Simulation summary

According to LDA (VWN), δ-Al3Ni2 [P-3m1] (uniaxially strained by +2% along [0001]) has a density of states within about 0.2 eV of the Fermi energy of 0.262 states/eV per atom.
At the PBEsol level, BaMg2Sb2 [P-3m1] (at 1.5 GPa) shows a computed bandgap of 0.78 eV.